First-principles data

Pt5Al (P-62m) by PET-OMat-S (machine-learned potential) → conventional cell volume (Z = 1) 92.47 Å³
Ti6Rh7Ga16 (Fm-3m) by r2SCAN meta-GGA → conventional cell volume 1759 Å³, number of atoms in the cell 116
AlPdLi$_2$ (F$\bar{4}$3m) by r2SCAN meta-GGA → conventional cell volume (Z = 4) 224.6 Å³, volume per atom 14.04 Å³
Al$_2$Cu$_2$PtRu (Fmm2) by HSEsol+SOC → conventional cell volume 327.0 Å³, number of formula units Z 4
Ga$_3$Cu$_2$Ca (P6/mmm) by vdW-DF2 → conventional cell volume (Z = 1) 115.7 Å³, volume per atom 19.28 Å³
W$_2$MoNbSe$_8$ (Pmm2) by PBE+D3(BJ) → conventional cell volume 240.9 Å³, number of atoms in the cell 12
ZnPbMg$_2$Se$_4$ (I$\bar{4}$2m) by HSE06 hybrid DFT → conventional cell volume (16 atoms) 453.9 Å³
PbRh$_4$FeMn$_2$ (Pmmn) by r2SCAN meta-GGA → conventional cell volume 238.7 Å³, number of atoms in the cell 16
Sc2GeSe4 (P-1) by PET-OMat-S (machine-learned potential) → conventional cell volume 345.1 Å³, number of atoms in the cell 14
Ti2TaMo5 (P42/mmc) by PET-MAD-S 1.6 (machine-learned potential) → conventional cell volume 257.4 Å³, number of formula units Z 2, volume per atom 16.09 Å³
Sn$_4$Ac$_8$O$_3$ (Pmm2) by r2SCAN meta-GGA → conventional cell volume 475.8 Å³, number of formula units Z 1
Mo$_3$SeS$_5$ (Cm) by PBE+D3(BJ) → conventional cell volume 316.7 Å³, number of atoms in the cell 18, volume per atom 17.59 Å³
Ca2Ir2Sn (C2/c) by r2SCAN meta-GGA → conventional cell volume 448.2 Å³, number of atoms in the cell 20
Ga$_4$RhLaSiGe (P4mm) by HSE06 hybrid DFT → conventional cell volume 149.0 Å³, number of formula units Z 1, volume per atom 18.62 Å³
Ta2NbSe2S4 (P3m1) by r2SCAN+rVV10 → conventional cell volume (9 atoms) 190.4 Å³
Fe$_2$Pt (P$\bar{3}$m1) by EAM (force field) (remark: doubtful: it relaxed to a cell whose proportions differ from the given one's by over 8%) → conventional cell volume 36.89 Å³, number of atoms in the cell 3
zinc aluminum telluride (P$\bar{4}$2m) by DFT (PBEsol) → conventional cell volume (7 atoms) 208.6 Å³, volume per atom 29.80 Å³
GaPdNb (P6$_3$/mmc) by mBEEF → conventional cell volume 93.07 Å³, number of formula units Z 2, volume per atom 15.51 Å³
Al$_6$Ag$_4$Ba (P$\bar{6}$m2) by r2SCAN meta-GGA → conventional cell volume (Z = 1) 212.9 Å³
cubic tripotassium bismuthide (Fm$\bar{3}$m) by PET-OMat-S (machine-learned potential) → conventional cell volume 666.8 Å³, number of atoms in the cell 16
VTiC (I4$_1$md) by optB86b-vdW → conventional cell volume (24 atoms) 284.2 Å³
Sr2IrNiO6 (I4/m) by HSE06 hybrid DFT → conventional cell volume 242.2 Å³, number of formula units Z 2
Sb$_4$SSe$_3$I$_4$ (Pm) by PBE+D3(BJ) → conventional cell volume 362.8 Å³, number of atoms in the cell 12, volume per atom 30.23 Å³
SnCdSSe (R3m) by DFT (PBE) → conventional cell volume (hexagonal axes, 12 atoms) 291.6 Å³